Simulation summary

| crystal | space group | method | wavenumber of the most intense Raman band [cm⁻¹] | area % of the strongest Raman peak | scattering efficiency of the strongest Raman line [×10⁻⁹ per cm per sr] | total Raman scattering efficiency [×10⁻⁹ per cm per sr] | average electronic dielectric constant |
|---|---|---|---|---|---|---|---|
| ordered Cd0.25Zn0.75S | P-43m, No. 215 | r2SCAN | 71 | 42 | 78 | 190 | 5.46 |